First-principles data

cubic gallium(III) phosphide; r²SCAN+D3(BJ)-ATM; cell volume 160.3 Å³; number of formula units Z 4
magnesium antimonate (MgSb2O6) [#162]; rSCAN; cell volume (9 atoms) 103.9 Å³; volume per atom 11.54 Å³
titanium (Ti) [#166]; EAM (force field); cell volume (hexagonal axes, 9 atoms) 161.0 Å³
Mo-Pt compound MoPt3 [#166]; MACE-MPA-0 (machine-learned potential); cell volume (hexagonal axes, 12 atoms) 187.0 Å³; volume per atom 15.58 Å³